Crystal & Space group & Method & Result \\
\hline
CsLiCdF$_{6}$ & P-31c & PET-MAD-S 1.6 (machine-learned potential) & conventional cell volume 328.1 Å³; number of formula units Z 2; volume per atom 18.23 Å³ \\
W$_{3}$Se$_{4}$STe & Cm & r2SCAN+D3(BJ) & conventional cell volume 378.3 Å³; number of formula units Z 2; volume per atom 21.02 Å³ \\
Zr$_{6}$Fe$_{14}$Co$_{8}$Zn & R3m & r2SCAN & conventional cell volume (hexagonal axes) 1197 Å³; number of formula units Z 3 \\
CuAuTlP$_{2}$ & Cmcm & r2SCAN & conventional cell volume 401.6 Å³; number of formula units Z 4; volume per atom 20.08 Å³ \\